* FrRbNaSb (space group P-3m1, trigonal): GGA-PBEsol cell volume V (8 atoms) 346.8 Å³, volume per atom 43.35 Å³
* AgYGaSn (space group Pmmm, orthorhombic): MACE-MPA-0 (machine-learned potential) cell volume V (Z = 1) 88.34 Å³, volume per atom 22.09 Å³
* Li3WO3F3 (space group Cm): r2SCAN+rVV10 cell volume V (Z = 4) 428.4 Å³, volume per atom 10.71 Å³
* TmPt3Ni12 (space group P4/mmm, tetragonal): GGA-PBE cell volume V (Z = 1) 200.2 Å³